First-principles data

DFT-r2SCAN gives Heusler Co₂FeSn (space group Fm-3m) an interband imaginary permittivity ε″ at 0.5 eV of 2.7, an interband imaginary permittivity ε″ at 0.75 eV of 0.77, an interband imaginary permittivity ε″ at 1 eV of 0.37, an interband imaginary permittivity ε″ at 1.25 eV of 2.5, an interband imaginary permittivity ε″ at 1.5 eV of 34 and an interband imaginary permittivity ε″ at 2 eV of 27.